Simulation summary

| Crystal | Space group | Case | Theory | Density of states N(E) averaged over approximately EF ± 0.2 eV [states/eV per atom] |
|---|---|---|---|---|
| tetragonal VSi2 | I4/mmm | fixed VGe2 cell | r2SCAN+SOC | 0.441 |